Fe₂RhAu (space group I4/mmm) was studied in PBEsol, where its net magnetic moment per f.u. equals 6.51 μ_B.

Within WC, Zr₂VRe (space group R3̄m) is found to have a net magnetic moment per f.u. of 0.00 μ_B.

Pt₂CrTiO₆ (space group Pm) was studied in r2SCAN+U, where its net magnetic moment per f.u. equals 0.00 μ_B.

Within r2SCAN+rVV10, Rb2U2SnSe6 (space group C2/m) is found to have a net magnetic moment per f.u. of 4.00 μ_B.